First-principles data

According to DFT (PBEsol), Ca2LaPO6 in #14 has a cell volume V of 242.0 Å³ and a number of atoms in the cell of 20.
According to TPSS, Al4PAs3 in #6 has a cell volume V of 180.6 Å³ and a number of formula units Z of 1.